Simulation summary

Ga₂Cu₄Mg₃ [No. 12] by r2SCAN meta-GGA → states at the Fermi level 0.24 per eV per atom
ordered Y₃In₀.₇₅Al₀.₂₅ [No. 123] by r2SCAN meta-GGA → states at the Fermi level 0.72 per eV per atom
CuPd₂Zr₂ [No. 127] by r2SCAN meta-GGA → states at the Fermi level 0.72 per eV per atom
GaSc₂Ge₂ [No. 71] by r2SCAN meta-GGA → states at the Fermi level 0.44 per eV per atom
Pt₆NbMg [No. 123] by r2SCAN meta-GGA → states at the Fermi level 0.49 per eV per atom
Ir₃Ru₂Co [No. 11] by r2SCAN meta-GGA → states at the Fermi level 0.81 per eV per atom
Fe3Al [P4/mmm] by r2SCAN meta-GGA → states at the Fermi level 0.46 per eV per atom
Ti5AlTe2 [I4/mcm] by r2SCAN meta-GGA → states at the Fermi level 0.86 per eV per atom
Cu₂PdY₃ [No. 123] by r2SCAN meta-GGA → states at the Fermi level 0.68 per eV per atom
VTiCrTe₄ [No. 8] by r2SCAN meta-GGA → states at the Fermi level 0.25 per eV per atom
AlSc₆Sb₂ [No. 189] by r2SCAN meta-GGA → states at the Fermi level 0.65 per eV per atom
GaWMn₂ [No. 225] by r2SCAN meta-GGA → states at the Fermi level 0.40 per eV per atom
zinc telluride (ZnTe) [No. 63] by r2SCAN+rVV10 → states at the Fermi level 0.26 per eV per atom
ZnAg₆ [No. 166] by r2SCAN meta-GGA → states at the Fermi level 0.27 per eV per atom
Mg2Ag6Ga3 [P-1] by r2SCAN meta-GGA → states at the Fermi level 0.24 per eV per atom
Ni₂Y₅ [No. 15] by r2SCAN meta-GGA → states at the Fermi level 1.12 per eV per atom
ordered HgTe₀.₂₅Se₀.₇₅ [No. 31] by r2SCAN+rVV10 → states at the Fermi level 0.005 per eV per atom
1T-Nb2CS2 [P-3m1] by r2SCAN+rVV10 → states at the Fermi level 0.29 per eV per atom
Mo4Rh3Pt2 [C2/m] by r2SCAN meta-GGA → states at the Fermi level 0.70 per eV per atom
In₄ZnBa [No. 63] by r2SCAN meta-GGA → states at the Fermi level 0.38 per eV per atom
CrSi2-type tantalum digermanide by r2SCAN meta-GGA → states at the Fermi level 0.39 per eV per atom
Mo₂Sr₂N₅ [No. 25] by r2SCAN meta-GGA → states at the Fermi level 0.28 per eV per atom
Au₆RuHf₂ [No. 12] by r2SCAN meta-GGA → states at the Fermi level 0.36 per eV per atom
TaPbS₂ [No. 194] by r2SCAN meta-GGA → states at the Fermi level 0.30 per eV per atom
SnScBa₂Se₅ [No. 36] by r2SCAN+rVV10 → states at the Fermi level 0.34 per eV per atom
Y5RhAg4 [P4/mmm] by r2SCAN meta-GGA → states at the Fermi level 0.63 per eV per atom
GaFeSrP [No. 129] by r2SCAN meta-GGA → states at the Fermi level 0.45 per eV per atom
MgTm₂Ge₂ [No. 127] by r2SCAN meta-GGA → states at the Fermi level 0.24 per eV per atom
CrFe2Ni6 [Fmmm] by r2SCAN meta-GGA → states at the Fermi level 0.74 per eV per atom
AlPd₃Ba₃ [No. 63] by r2SCAN meta-GGA → states at the Fermi level 0.61 per eV per atom
AuLa₂Ge₂ [No. 12] by r2SCAN meta-GGA → states at the Fermi level 0.35 per eV per atom
Pd₆Ba₅Ge₆ [No. 229] by r2SCAN meta-GGA → states at the Fermi level 0.43 per eV per atom